Simulation summary

crystal; space group; theory; mean Ti Bader volume [Å3]; mean Nb Bader volume [Å3]; mean In Bader volume [Å3]; mean C Bader volume [Å3]
Ti2Nb4In3C3; C2/c; r2SCAN; 10.2; 14.5; 23.8; 12.1